Computed values

Crystal  Space group  Theory  Conventional cell volume (hexagonal axes) [Å³]  Number of formula units Z
Cs4KLiFe2F12  R-3m  r2SCAN+U  1076  3